PET-OMAD-S (machine-learned potential) gives InBa₄ (I4/m) an elastic stiffness coefficient c44 of 11.32 GPa, an isotropic Poisson ratio (VRH) of 0.203, a speed of sound (longitudinal, polycrystalline) of 2.108 km/s, a transverse elastic wave velocity in the polycrystal of 1.286 km/s and a Debye characteristic temperature from elastic data of 115.1 K.